Simulation summary

r²SCAN+rVV10 run on Rb2GeSb2 (space group Ibam) finished: magnitude of the Ge quadrupole coupling constant = 4.80 MHz, highest zero-field quadrupole resonance frequency of the Ge nuclei = 0.744 MHz, EFG Vzz (Sb) = -38.0 ×10²¹ V/m², (Vxx − Vyy)/Vzz at the Sb site = 0.71, magnitude of the Sb quadrupole coupling constant = 500 MHz, highest zero-field quadrupole resonance frequency of the Sb nuclei = 139 MHz
r2SCAN run on La3Ni2Ru2P4 (space group P-3m1) finished: magnitude of the Ru quadrupole coupling constant = 48.9 MHz, highest zero-field quadrupole resonance frequency of the Ru nuclei = 14.7 MHz